monoclinic Ni2HoB2 (C2/c)
functional: r2SCAN
resistivity–mean free path product along the worst axis: 24.6 ×10⁻¹⁶ Ω m²

tetragonal Ac3I2O10 (I4/mmm)
functional: r2SCAN
resistivity–mean free path product along the worst axis: 251 ×10⁻¹⁶ Ω m²
spin polarisation of the current: -25 %

tetragonal In4Mg2Ca (I4/mmm)
functional: r2SCAN
resistivity–mean free path product along the worst axis: 13.0 ×10⁻¹⁶ Ω m²

orthorhombic RhFe3 (Immm)
functional: r2SCAN
resistivity–mean free path product along the worst axis: 12.0 ×10⁻¹⁶ Ω m²
spin polarisation of the current: 60 %